Compound, Symmetry, experiment, Method, Result
ScMg2Au3, P-3m1, -, DFT-r2SCAN, calculated band gap 0.0 eV
LaRu2Ga2B, P4/mmm, -, DFT-r2SCAN, field gradient Vzz (B) 1.69 ×10²¹ V/m²; field gradient's asymmetry (B) 0.00; quadrupole coupling size (B) 1.66 MHz; highest NQR line (B) 0.830 MHz
YRuIrSi2, I-4m2, -, DFT-r2SCAN, reflectance (450 nm) 40 %; reflectance (550 nm) 45 %; reflectance (633 nm) 47 %; reflectance (650 nm) 48 %
Pt₂CuIn, "I4/mmm, no. 139", -, DFT-PBEsol, density of states within about 0.4 eV of the Fermi level 0.285 states/eV per atom
KMnSbI₆, "P312, no. 149", -, r²SCAN+U+rVV10, "electrons per atom (filled shells, Sb 5p) 2.4; electrons per atom (filled shells, I 5p) 5.4; band centre from the valence band top (filled shells, I 5p) -1.52 eV"
hedenbergite (CaFeSi₂O₆), -, shear modulus = 61 GPa (hedenbergite), r²SCAN+D3, isotropic shear modulus 58.5 GPa; isotropic Young's modulus 151 GPa; isotropic Poisson's ratio 0.296; elastic constant C11 226 GPa; elastic constant C12 95.9 GPa; elastic constant C13 73.2 GPa
SrAu₄In₄, "P4₂/nmc, no. 137", -, DFT-r2SCAN, nearest neighbours (Au–In) 2.76 Å; nearest neighbours (Sr–Au) 3.58 Å
La₄Pt₃Au, "Pmm2, no. 25", -, DFT-r2SCAN, width of hyperbolic range 0.00 eV; mean interband ε2 from 800 to 2500 nm 20